First-principles data

| formula | symmetry | theory | energy above hull [meV/atom] | cohesive energy [eV/atom] | states at Fermi level [per eV per atom] | unenhanced Sommerfeld coefficient [mJ/(mol K²)] | density [g/cm³] |
|---|---|---|---|---|---|---|---|
| tetragonal Mg4NiAg | P4/mmm, no. 123 | r2SCAN | 41 | 2.49 | 0.40 | 5.64 | 4.09 |
| SrCaInN | Cmcm | r2SCAN | 7 | 3.53 | 0.28 | 2.64 | 4.37 |